The (112) surface of Ca3ZnO4 (space group P4/mmm) (ending in CaO over CaZnO2, from the bulk band edges) was studied in r2SCAN meta-GGA, where its surface electron affinity (EA) equals 1.09 eV.
Within HSE06 hybrid DFT, ordered Cd0.2Zn0.8Se (001) (space group I-4m2) (terminated by a half-occupied layer of Cd, with Se beneath, from the bulk band edges) is found to have a surface electron affinity (EA) of 3.45 eV.
RbAg3Te2 (010) (space group C2/m) (RbAg3Te2-terminated, with RbAg3Te2 beneath, from the bulk band edges) was studied in HSE06 hybrid DFT, where its surface electron affinity (EA) equals 3.59 eV.
Within r2SCAN meta-GGA, alpha-sodium tetrathiophosphate (100) (S-terminated, with S and Na3P beneath, from the bulk band edges) is found to have a surface electron affinity (EA) of 3.30 eV.
Within r2SCAN+U, Ba3Fe2Ge4O14 (100) (space group C2) (terminated by a half-occupied layer of BaFe2, with 2 O beneath, from the bulk band edges) is found to have a surface electron affinity (EA) of 1.81 eV.
The (100) surface of ScAgSe2 (space group P212121) (6.0 Å film) was studied in DFT (PBEsol), where its surface electron affinity (EA) equals 4.31 eV.
BaAl4S7 (110) (space group Pmn2_1) (S-terminated, with Ba beneath, from the bulk band edges) was studied in r2SCAN meta-GGA, where its surface electron affinity (EA) equals 2.74 eV.
Sr3IrO6 (01-12) (space group R-3) (Sr-terminated, with 2 O, Sr and 2 O beneath, from the bulk band edges) was studied in r2SCAN meta-GGA, where its surface electron affinity (EA) equals 2.85 eV.
FrScSe2 (11-20) (space group P6_3/mmc) (4.0-Å-thick slab) was studied in r2SCAN meta-GGA, where its surface electron affinity (EA) equals 2.19 eV.
Within r2SCAN meta-GGA, AgZn3InS5 (021) (space group P1) (AgZn3InS5-terminated, with S beneath, from the bulk band edges) is found to have a surface electron affinity (EA) of 4.40 eV.
copper aluminium ditelluride (001) (space group Pm) (Te-terminated, with CuAl beneath, from the bulk band edges) was studied in r2SCAN+rVV10, where its surface electron affinity (EA) equals 3.48 eV.
A sheet of Hf2SnS5Se was studied in r2SCAN meta-GGA, where its electron affinity (EA) equals 5.46 eV.
BaP4Te2 (001) (space group Pnma) (Te-terminated, with P, P, BaTe and 2 P beneath, from the bulk band edges) was studied in HSE06 hybrid DFT, where its surface electron affinity (EA) equals 3.59 eV.
Within r2SCAN+rVV10, antifluorite potassium chloroplatinate (331) (space group Fm-3m) (terminated by 2 Cl (out of KCl3), with KCl (out of KCl3) and Pt beneath, from the bulk band edges) is found to have a surface electron affinity (EA) of 5.42 eV.
BaCaMgF6 (10-11) (space group P-31c) (terminated by F (out of BaF2), with Mg and F beneath, from the bulk band edges) was studied in HSE06 hybrid DFT, where its surface electron affinity (EA) equals 1.07 eV.
Within r2SCAN+rVV10, Rb2AgCl3 (101) (space group Pnma) (Rb-terminated, with Cl, Cl and Cl beneath, from the bulk band edges) is found to have a surface electron affinity (EA) of 1.36 eV.
Within r2SCAN+D4+SOC, Rb2LiAlH6 (110) (space group Fm-3m) (8.4-Å-thick slab) is found to have a surface electron affinity (EA) of 1.90 eV.
A sheet of PtSSe (space group P-3m1) (2 layers) was studied in r2SCAN+D3(BJ), where its surface electron affinity (EA) equals 5.06 eV.
Within HSE06 hybrid DFT, Ba5As3 (10-11) (space group P6_3/mcm) (Ba-terminated, with As beneath, from the bulk band edges) is found to have a surface electron affinity (EA) of 2.34 eV.
Within vdW-DF-cx, the (001) surface of ullmannite-type IrSbSe (space group P213) (6.2 Å film) is found to have a surface electron affinity (EA) of 4.50 eV.
Within r2SCAN+rVV10, the (10-11) surface of KErTe2 (space group R-3m) (ending in half a plane of K over Te, from the bulk band edges) (remark: 4f levels left out) is found to have a surface electron affinity (EA) of 2.80 eV.
Within r2SCAN meta-GGA, LiBeSb (10-10) (space group P6_3mc) (terminated by a half-occupied layer of Li, with BeSb beneath, from the bulk band edges) is found to have a surface electron affinity (EA) of 1.87 eV.
NiMnO2F2 (100) (space group P2/c) (terminated by a half-occupied layer of F, with a half-occupied layer of Ni, a half-occupied layer of F and O beneath, from the bulk band edges) was studied in r2SCAN+U, where its surface electron affinity (EA) equals 6.07 eV.
Cu2MgSiSe2S2 (001) (space group Fmm2) (terminated by a half-occupied layer of Cu, with 2 S beneath, from the bulk band edges) was studied in HSE06 hybrid DFT, where its surface electron affinity (EA) equals 3.06 eV.
A sheet of SnGeS4 (on the lattice of SnGeSe4) was studied in PBEsol+D3, where its electron affinity (EA) equals 5.69 eV.
Within r2SCAN meta-GGA, the (100) surface of MgZn3Se4 (space group P-43m) (ending in half a plane of Zn over 2 Se, from the bulk band edges) is found to have a surface electron affinity (EA) of 3.75 eV.
Within r2SCAN meta-GGA, aeschynite-type calcium metatantalate (010) (terminated by a half-occupied layer of CaO2, with O beneath, from the bulk band edges) is found to have a surface electron affinity (EA) of 3.07 eV.
Pb2HgS3 (001) (space group C2/m) (12.0-Å-thick slab) was studied in HSE06 hybrid DFT, where its surface electron affinity (EA) equals 3.28 eV.
The (10-14) surface of Mg2SeS (space group R-3m) (ending in Mg2SeS over Mg2SeS, from the bulk band edges) was studied in r2SCAN meta-GGA, where its surface electron affinity (EA) equals 2.60 eV.
Within r2SCAN meta-GGA, LaPtO3 (100) (space group Pbcm) (LaO2-terminated, with O beneath, from the bulk band edges) is found to have a surface electron affinity (EA) of 4.63 eV.
The (10-10) surface of La3CuSnS7 (space group P63) (ending in S over S and La, from the bulk band edges) was studied in HSE06 hybrid DFT, where its surface electron affinity (EA) equals 3.25 eV.
zinc orthosilicate phase IV (001) (terminated by 2 O, with Zn beneath, from the bulk band edges) was studied in HSE06 hybrid DFT, where its surface electron affinity (EA) equals 3.83 eV.